Within r2SCAN meta-GGA, hexagonal LiCa₂Zn₂P₃ (space group P6₃/mmc, #194) is found to have an electrons per atom (filled shells, Zn 3d) of 10, a band centre from the valence band top (filled shells, Zn 3d) of -7.33 eV, an electrons per atom (filled shells, P 3p) of 4.9 and a band centre from the valence band top (filled shells, P 3p) of -2.34 eV.
monoclinic AgTe (space group C2/m, #12) was studied in r2SCAN+rVV10, where its electrons per atom (filled shells, Ag 4d) equals 9.8, its band centre from the Fermi level (filled shells, Ag 4d) equals -4.42 eV, its electrons per atom (filled shells, Te 5s) equals 1.9, its band centre from the Fermi level (filled shells, Te 5s) equals -11.28 eV, its electrons per atom (filled shells, Te 5p) equals 4.4 and its band centre from the Fermi level (filled shells, Te 5p) equals -2.86 eV.
Within r2SCAN meta-GGA, orthorhombic Sr₂AgGe₂Si (space group Fmmm, #69) is found to have an electrons per atom (filled shells, Ag 4d) of 9.8, a band centre from the Fermi level (filled shells, Ag 4d) of -5.56 eV, an electrons per atom (filled shells, Ge 4s) of 1.5, a band centre from the Fermi level (filled shells, Ge 4s) of -8.93 eV, an electrons per atom (filled shells, Ge 4p) of 3.4 and a band centre from the Fermi level (filled shells, Ge 4p) of -2.80 eV.
Within r2SCAN meta-GGA, tetragonal FeNiIr₂ (space group I4/mmm, #139) is found to have an electrons per atom (filled shells, Fe 3d) of 6.5, a band centre from the Fermi level (filled shells, Fe 3d) of -3.62 eV, an electrons per atom (filled shells, Ni 3d) of 8.7, a band centre from the Fermi level (filled shells, Ni 3d) of -2.38 eV, an electrons per atom (filled shells, Ir 5d) of 8.0 and a band centre from the Fermi level (filled shells, Ir 5d) of -3.43 eV.
Within r2SCAN meta-GGA, trigonal RbK₂LuV₂O₈ (space group P3̄m1, #164) is found to have an electrons per atom (filled shells, Rb 4p) of 6.0, a band centre from the valence band top (filled shells, Rb 4p) of -8.48 eV, an electrons per atom (filled shells, K 3p) of 6.0, a band centre from the valence band top (filled shells, K 3p) of -11.42 eV, an electrons per atom (filled shells, Lu 5d) of 1.2 and a band centre from the valence band top (filled shells, Lu 5d) of -2.57 eV.
Within r2SCAN meta-GGA, Cu3Co3Te8 (space group R-3m) is found to have an electrons per atom (filled shells, Cu 3d) of 9.7, a band centre from the Fermi level (filled shells, Cu 3d) of -3.18 eV, an electrons per atom (filled shells, Co 3d) of 8.0, a band centre from the Fermi level (filled shells, Co 3d) of -1.82 eV, an electrons per atom (filled shells, Te 5s) of 1.8 and a band centre from the Fermi level (filled shells, Te 5s) of -11.76 eV.
Within r2SCAN meta-GGA, orthorhombic Yb₂Ga (space group Pnma, #62) is found to have an electrons per atom (filled shells, Ga 4p) of 2.2 and a band centre from the Fermi level (filled shells, Ga 4p) of -1.45 eV.
Within r2SCAN meta-GGA, Dy6Co2Ga (space group Immm) is found to have an electrons per atom (filled shells, Ga 4p) of 2.5 and a band centre from the Fermi level (filled shells, Ga 4p) of -1.70 eV.
C14H12N2O10Pd (space group P-1) was studied in r2SCAN+rVV10, where its electrons per atom (filled shells, C 2p) equals 2.4, its band centre from the valence band top (filled shells, C 2p) equals -5.39 eV, its electrons per atom (filled shells, O 2p) equals 4.7 and its band centre from the valence band top (filled shells, O 2p) equals -3.77 eV.
monoclinic SrSnTe₂ (space group P2₁/c, #14) was studied in r2SCAN+rVV10, where its electrons per atom (filled shells, Sn 5s) equals 1.9, its band centre from the valence band top (filled shells, Sn 5s) equals -6.11 eV, its electrons per atom (filled shells, Sn 5p) equals 2.0, its electrons per atom (filled shells, Te 5s) equals 1.8, its band centre from the valence band top (filled shells, Te 5s) equals -10.95 eV and its electrons per atom (filled shells, Te 5p) equals 4.9.
Within r2SCAN meta-GGA, rhombohedral LaYAl₆ (space group R3m, #160) is found to have an electrons per atom (filled shells, La 5d) of 2.7, a band centre from the Fermi level (filled shells, La 5d) of -2.11 eV, an electrons per atom (filled shells, La 4f) of 0.1, a band centre from the Fermi level (filled shells, La 4f) of -1.36 eV, an electrons per atom (filled shells, Y 4d) of 2.4 and a band centre from the Fermi level (filled shells, Y 4d) of -1.97 eV.
Within r2SCAN meta-GGA, LiCa2InGe2 (space group Pnma) is found to have an electrons per atom (filled shells, In 5s) of 1.1, a band centre from the valence band top (filled shells, In 5s) of -6.61 eV, an electrons per atom (filled shells, In 5p) of 2.3, a band centre from the valence band top (filled shells, In 5p) of -3.87 eV, an electrons per atom (filled shells, Ge 4s) of 1.5 and a band centre from the valence band top (filled shells, Ge 4s) of -8.47 eV.
triclinic HgIn₂ThBr₆ (space group P1, #1) was studied in r2SCAN+rVV10, where its electrons per atom (filled shells, Th 5f) equals 0.6, its band centre from the Fermi level (filled shells, Th 5f) equals -3.24 eV, its electrons per atom (filled shells, Br 4p) equals 5.3 and its band centre from the Fermi level (filled shells, Br 4p) equals -3.68 eV.
MnTiTeO6 (space group P-31c) was studied in r2SCAN+U, where its electrons per atom (filled shells, Te 5p) equals 1.2, its band centre from the valence band top (filled shells, Te 5p) equals -6.15 eV, its electrons per atom (filled shells, O 2p) equals 5.0 and its band centre from the valence band top (filled shells, O 2p) equals -3.24 eV.
Within r2SCAN+U, BaLaCoTaO6 (space group Cm) is found to have an electrons per atom (filled shells, Co 3d) of 7.2, a band centre from the valence band top (filled shells, Co 3d) of -2.52 eV, an electrons per atom (filled shells, Ta 5d) of 2.4, a band centre from the valence band top (filled shells, Ta 5d) of -4.13 eV, an electrons per atom (filled shells, O 2p) of 5.0 and a band centre from the valence band top (filled shells, O 2p) of -2.72 eV.
monoclinic Tl₃Ce₂BiSe₆ (space group C2/m, #12) was studied in r2SCAN+rVV10, where its electrons per atom (filled shells, Tl 6s) equals 1.9, its band centre from the valence band top (filled shells, Tl 6s) equals -5.21 eV, its electrons per atom (filled shells, Tl 6p) equals 0.9, its electrons per atom (filled shells, Ce 5d) equals 1.7, its electrons per atom (filled shells, Ce 4f) equals 1.2 and its band centre from the valence band top (filled shells, Ce 4f) equals -0.22 eV.